Calculated properties

tetragonal Sr2TeF2 in I4/mmm, tetragonal, hole-type charge carriers
functional: r2SCAN + SOC
Seebeck coefficient at 900 K (doping 1e+18 per cm³): 779 μV/K
Seebeck coefficient at 900 K (doping 1e+19 per cm³): 581 μV/K
Seebeck coefficient at 900 K (doping 1e+20 per cm³): 382 μV/K
Seebeck coefficient at 900 K (doping 1e+21 per cm³): 184 μV/K

SrAl2Sb2 in R-3m, holes
functional: HSE06 + SOC
Seebeck coefficient at 900 K (doping 1e+19 per cm³): 118 μV/K
Seebeck coefficient at 900 K (doping 1e+20 per cm³): 103 μV/K

monoclinic LaGaTiO5 in C2/c, monoclinic, hole-type charge carriers
functional: r2SCAN + SOC
Seebeck coefficient at 900 K (doping 1e+18 per cm³): 823 μV/K
Seebeck coefficient at 900 K (doping 1e+19 per cm³): 625 μV/K
Seebeck coefficient at 900 K (doping 1e+20 per cm³): 426 μV/K
Seebeck coefficient at 900 K (doping 1e+21 per cm³): 230 μV/K

CaGa2SnO6 in R-3, holes
functional: HSE06 + SOC
Seebeck coefficient at 900 K (doping 1e+18 per cm³): 906 μV/K
Seebeck coefficient at 900 K (doping 1e+19 per cm³): 707 μV/K
Seebeck coefficient at 900 K (doping 1e+20 per cm³): 509 μV/K
Seebeck coefficient at 900 K (doping 1e+21 per cm³): 310 μV/K

cubic Ba3GeO5 in P-43m, cubic, hole-type charge carriers
functional: HSE06 + SOC
Seebeck coefficient at 900 K (doping 1e+18 per cm³): 848 μV/K
Seebeck coefficient at 900 K (doping 1e+19 per cm³): 649 μV/K
Seebeck coefficient at 900 K (doping 1e+20 per cm³): 450 μV/K
Seebeck coefficient at 900 K (doping 1e+21 per cm³): 250 μV/K

TiRuRhAl in F-43m, electrons
functional: r2SCAN + SOC
remark: The undoped crystal's own electrons and holes change the coefficient by 10 μV/K or more up to 10¹⁹ per cm³ at 300 K, up to 10²⁰ at 600 K and up to 10²¹ at 900 K, and the second set's often at heavier doping and lower temperature too. Those values hang on the gap, and on giving electrons and holes the same relaxation time. HSE06 gives these bands a gap of 0.45 eV
Seebeck coefficient at 900 K (doping 1e+18 per cm³): -1 μV/K
Seebeck coefficient at 900 K (doping 1e+19 per cm³): -8 μV/K
Seebeck coefficient at 900 K (doping 1e+20 per cm³): -74 μV/K
Seebeck coefficient at 900 K (doping 1e+21 per cm³): -136 μV/K

orthorhombic (H3O)LiSO4 in Pna21, orthorhombic, hole-type charge carriers
functional: r2SCAN + SOC
remark: The holes are so heavy that they may hop rather than move in bands, which the calculation assumes
Seebeck coefficient at 900 K (doping 1e+18 per cm³): 858 μV/K
Seebeck coefficient at 900 K (doping 1e+19 per cm³): 659 μV/K
Seebeck coefficient at 900 K (doping 1e+20 per cm³): 461 μV/K
Seebeck coefficient at 900 K (doping 1e+21 per cm³): 262 μV/K

Rb6AlSb3 in P21/m, holes
functional: HSE06 + SOC
Seebeck coefficient at 900 K (doping 1e+18 per cm³): 162 μV/K
Seebeck coefficient at 900 K (doping 1e+19 per cm³): 447 μV/K
Seebeck coefficient at 900 K (doping 1e+20 per cm³): 258 μV/K
Seebeck coefficient at 900 K (doping 1e+21 per cm³): 68 μV/K

monoclinic RbAu(SeO4)2 in C2/m, monoclinic, hole-type charge carriers
functional: r2SCAN + SOC
remark: The holes are so heavy that they may hop rather than move in bands, which the calculation assumes
Seebeck coefficient at 900 K (doping 1e+18 per cm³): 801 μV/K
Seebeck coefficient at 900 K (doping 1e+19 per cm³): 603 μV/K
Seebeck coefficient at 900 K (doping 1e+20 per cm³): 404 μV/K
Seebeck coefficient at 900 K (doping 1e+21 per cm³): 199 μV/K

orthorhombic In4S3 in Pnnm, orthorhombic, hole-type charge carriers
functional: r2SCAN + SOC
remark: The undoped crystal's own electrons and holes change the coefficient by 10 μV/K or more up to 10¹⁸ per cm³ at 900 K, and the second set's often at heavier doping and lower temperature too. Those values hang on the gap, and on giving electrons and holes the same relaxation time. r2SCAN usually makes a gap too narrow. HSE06 gives these bands a gap of 1.03 eV
Seebeck coefficient at 900 K (doping 1e+18 per cm³): 370 μV/K
Seebeck coefficient at 900 K (doping 1e+19 per cm³): 392 μV/K
Seebeck coefficient at 900 K (doping 1e+20 per cm³): 213 μV/K
Seebeck coefficient at 900 K (doping 1e+21 per cm³): 73 μV/K

monoclinic Ag2CdSiSe3S in Cm, monoclinic, hole-type charge carriers
functional: r2SCAN + SOC
remark: The undoped crystal's own electrons and holes change the coefficient by 10 μV/K or more up to 10¹⁸ per cm³ at 900 K, and the second set's often at heavier doping and lower temperature too. Those values hang on the gap, and on giving electrons and holes the same relaxation time. r2SCAN usually makes a gap too narrow. HSE06 gives these bands a gap of 1.51 eV
Seebeck coefficient at 900 K (doping 1e+18 per cm³): 551 μV/K
Seebeck coefficient at 900 K (doping 1e+19 per cm³): 514 μV/K
Seebeck coefficient at 900 K (doping 1e+20 per cm³): 322 μV/K
Seebeck coefficient at 900 K (doping 1e+21 per cm³): 149 μV/K

fibrous red phosphorus, hole-type charge carriers
functional: HSE06 + SOC
Seebeck coefficient at 900 K (doping 1e+18 per cm³): 715 μV/K
Seebeck coefficient at 900 K (doping 1e+19 per cm³): 517 μV/K
Seebeck coefficient at 900 K (doping 1e+20 per cm³): 321 μV/K
Seebeck coefficient at 900 K (doping 1e+21 per cm³): 137 μV/K

orthorhombic K2LiAlP2 in Ibam, orthorhombic, n-type conduction
functional: r2SCAN + SOC
Seebeck coefficient at 900 K (doping 1e+18 per cm³): -670 μV/K
Seebeck coefficient at 900 K (doping 1e+19 per cm³): -473 μV/K
Seebeck coefficient at 900 K (doping 1e+20 per cm³): -284 μV/K
Seebeck coefficient at 900 K (doping 1e+21 per cm³): -136 μV/K

triclinic Sr2P2TeO9 in P-1, triclinic, hole-type charge carriers
functional: r2SCAN + SOC
remark: The holes are so heavy that they may hop rather than move in bands, which the calculation assumes
Seebeck coefficient at 900 K (doping 1e+18 per cm³): 775 μV/K
Seebeck coefficient at 900 K (doping 1e+19 per cm³): 576 μV/K
Seebeck coefficient at 900 K (doping 1e+20 per cm³): 378 μV/K
Seebeck coefficient at 900 K (doping 1e+21 per cm³): 180 μV/K

triclinic KAlSi3O8 in P-1, triclinic, n-type conduction
functional: r2SCAN + SOC
Seebeck coefficient at 900 K (doping 1e+18 per cm³): -548 μV/K
Seebeck coefficient at 900 K (doping 1e+19 per cm³): -352 μV/K
Seebeck coefficient at 900 K (doping 1e+20 per cm³): -167 μV/K

orthorhombic Ca3Zr2O7 in Cmcm, orthorhombic, n-type conduction
functional: r2SCAN + SOC
Seebeck coefficient at 900 K (doping 1e+18 per cm³): -636 μV/K
Seebeck coefficient at 900 K (doping 1e+19 per cm³): -438 μV/K
Seebeck coefficient at 900 K (doping 1e+20 per cm³): -245 μV/K
Seebeck coefficient at 900 K (doping 1e+21 per cm³): -85 μV/K

monoclinic BaBi2F8 in C2/m, monoclinic, n-type conduction
functional: r2SCAN + SOC
Seebeck coefficient at 900 K (doping 1e+18 per cm³): -794 μV/K
Seebeck coefficient at 900 K (doping 1e+19 per cm³): -595 μV/K
Seebeck coefficient at 900 K (doping 1e+20 per cm³): -396 μV/K
Seebeck coefficient at 900 K (doping 1e+21 per cm³): -196 μV/K

melilite-type Ca2ZnSi2O7, hole-type charge carriers
functional: HSE06 + SOC
Seebeck coefficient at 900 K (doping 1e+18 per cm³): 792 μV/K
Seebeck coefficient at 900 K (doping 1e+19 per cm³): 593 μV/K
Seebeck coefficient at 900 K (doping 1e+20 per cm³): 395 μV/K
Seebeck coefficient at 900 K (doping 1e+21 per cm³): 201 μV/K

hexagonal Zn4InGaO7 in P63/mmc, hexagonal, hole-type charge carriers
functional: r2SCAN + SOC
Seebeck coefficient at 900 K (doping 1e+18 per cm³): 776 μV/K
Seebeck coefficient at 900 K (doping 1e+19 per cm³): 579 μV/K
Seebeck coefficient at 900 K (doping 1e+20 per cm³): 381 μV/K
Seebeck coefficient at 900 K (doping 1e+21 per cm³): 185 μV/K

trigonal actinium(III) oxide in P-3m1, trigonal, n-type conduction
functional: HSE06 + SOC
Seebeck coefficient at 900 K (doping 1e+18 per cm³): -565 μV/K
Seebeck coefficient at 900 K (doping 1e+19 per cm³): -373 μV/K
Seebeck coefficient at 900 K (doping 1e+20 per cm³): -224 μV/K
Seebeck coefficient at 900 K (doping 1e+21 per cm³): -145 μV/K

orthorhombic Bi(SeO3)Cl in P212121, orthorhombic, n-type conduction
functional: HSE06 + SOC
Seebeck coefficient at 900 K (doping 1e+18 per cm³): -763 μV/K
Seebeck coefficient at 900 K (doping 1e+19 per cm³): -564 μV/K
Seebeck coefficient at 900 K (doping 1e+20 per cm³): -366 μV/K
Seebeck coefficient at 900 K (doping 1e+21 per cm³): -172 μV/K

ZnAl2Te3Se in P1, electrons
functional: HSE06 + SOC
Seebeck coefficient at 900 K (doping 1e+18 per cm³): -554 μV/K
Seebeck coefficient at 900 K (doping 1e+19 per cm³): -361 μV/K
Seebeck coefficient at 900 K (doping 1e+20 per cm³): -200 μV/K
Seebeck coefficient at 900 K (doping 1e+21 per cm³): -104 μV/K

Sr2Al2SiO7 in P21, holes
functional: HSE06 + SOC
remark: The holes are so heavy that they may hop rather than move in bands, which the calculation assumes
Seebeck coefficient at 900 K (doping 1e+18 per cm³): 810 μV/K
Seebeck coefficient at 900 K (doping 1e+19 per cm³): 612 μV/K
Seebeck coefficient at 900 K (doping 1e+20 per cm³): 413 μV/K
Seebeck coefficient at 900 K (doping 1e+21 per cm³): 214 μV/K

tetragonal Ag2CuTaTe4 in P-42m, tetragonal, hole-type charge carriers
functional: r2SCAN + SOC
Seebeck coefficient at 900 K (doping 1e+18 per cm³): 630 μV/K
Seebeck coefficient at 900 K (doping 1e+19 per cm³): 440 μV/K
Seebeck coefficient at 900 K (doping 1e+20 per cm³): 254 μV/K
Seebeck coefficient at 900 K (doping 1e+21 per cm³): 107 μV/K

monoclinic Lu2MoO6 in C2/c, monoclinic, n-type conduction
functional: r2SCAN + SOC
remark: The electrons are so heavy that they may hop rather than move in bands, which the calculation assumes
Seebeck coefficient at 900 K (doping 1e+18 per cm³): -783 μV/K
Seebeck coefficient at 900 K (doping 1e+19 per cm³): -585 μV/K
Seebeck coefficient at 900 K (doping 1e+20 per cm³): -386 μV/K
Seebeck coefficient at 900 K (doping 1e+21 per cm³): -188 μV/K

rhombohedral ScIrF6 in R-3, rhombohedral, hole-type charge carriers
functional: r2SCAN + SOC
remark: The holes are so heavy that they may hop rather than move in bands, which the calculation assumes
Seebeck coefficient at 900 K (doping 1e+18 per cm³): 839 μV/K
Seebeck coefficient at 900 K (doping 1e+19 per cm³): 640 μV/K
Seebeck coefficient at 900 K (doping 1e+20 per cm³): 442 μV/K
Seebeck coefficient at 900 K (doping 1e+21 per cm³): 241 μV/K

BaPdSi in P213, holes
functional: r2SCAN + SOC
remark: The undoped crystal's own electrons and holes change the coefficient by 10 μV/K or more up to 10²¹ per cm³ at 300 K, up to 10²¹ at 600 K and up to 10²¹ at 900 K, and the second set's often at heavier doping and lower temperature too. Those values hang on the overlap, and on giving electrons and holes the same relaxation time. HSE06 gives these bands no gap
Seebeck coefficient at 900 K (doping 1e+18 per cm³): 24 μV/K
Seebeck coefficient at 900 K (doping 1e+19 per cm³): 24 μV/K
Seebeck coefficient at 900 K (doping 1e+20 per cm³): 25 μV/K
Seebeck coefficient at 900 K (doping 1e+21 per cm³): 29 μV/K

rhombohedral RbLaO2 in R-3m, rhombohedral, n-type conduction
functional: HSE06 + SOC
Seebeck coefficient at 900 K (doping 1e+18 per cm³): -688 μV/K
Seebeck coefficient at 900 K (doping 1e+19 per cm³): -490 μV/K
Seebeck coefficient at 900 K (doping 1e+20 per cm³): -295 μV/K
Seebeck coefficient at 900 K (doping 1e+21 per cm³): -127 μV/K

monoclinic pertechnetyl fluoride in P21/c, monoclinic, n-type conduction
functional: r2SCAN + SOC
Seebeck coefficient at 900 K (doping 1e+18 per cm³): -816 μV/K
Seebeck coefficient at 900 K (doping 1e+19 per cm³): -617 μV/K
Seebeck coefficient at 900 K (doping 1e+20 per cm³): -419 μV/K
Seebeck coefficient at 900 K (doping 1e+21 per cm³): -221 μV/K

orthorhombic zinc hydroxyfluoride in Pnma, orthorhombic, n-type conduction
functional: r2SCAN + SOC
Seebeck coefficient at 900 K (doping 1e+18 per cm³): -521 μV/K
Seebeck coefficient at 900 K (doping 1e+19 per cm³): -325 μV/K
Seebeck coefficient at 900 K (doping 1e+20 per cm³): -145 μV/K

rhombohedral Sr3Ta2O8 in R-3m, rhombohedral, n-type conduction
functional: r2SCAN + SOC
Seebeck coefficient at 900 K (doping 1e+18 per cm³): -533 μV/K
Seebeck coefficient at 900 K (doping 1e+19 per cm³): -336 μV/K
Seebeck coefficient at 900 K (doping 1e+20 per cm³): -154 μV/K

tetragonal Ga2GeSe in I-42d, tetragonal, n-type conduction
functional: HSE06 + SOC
Seebeck coefficient at 900 K (doping 1e+18 per cm³): -355 μV/K
Seebeck coefficient at 900 K (doping 1e+19 per cm³): -208 μV/K
Seebeck coefficient at 900 K (doping 1e+20 per cm³): -168 μV/K